DFT results

* LiMnPO4 [Pnma]: MACE-MPA-0 (machine-learned potential) unit cell volume 317.4 Å³, number of formula units Z 4, volume per atom 11.34 Å³
* InPS [P21/m]: PET-OMAD-S (machine-learned potential) conventional cell volume 120.1 Å³, number of formula units Z 2
* Rb2AgInBr4 [P2/m]: DFT-PBEsol cell volume V 270.0 Å³, number of formula units Z 1, volume per atom 33.75 Å³
* Na2PtC2 [P-3m1]: TPSS volume of the unit cell 93.16 Å³, number of atoms in the cell 5
* arsenolite (As2O3) [Fd-3m]: rev-vdW-DF2 cell volume (Z = 16) 1306 Å³, volume per atom 16.32 Å³
* SrHf(BO3)2 [R-3]: PBE0 cell volume V (hexagonal axes, Z = 3) 365.7 Å³
* FeCuO [P4/nmm]: DFT-PBEsol (remark: not the ground state) cell volume (6 atoms) 61.43 Å³, volume per atom 10.24 Å³
* filled skutterudite LaFe4As12 [Im-3]: DFT-r2SCAN cell volume 573.2 Å³, number of atoms in the cell 34